formula; space group; functional; cell volume V (40 atoms) [Å³]
magnesium dimolybdate; P21/c, #14; HSE; 650.0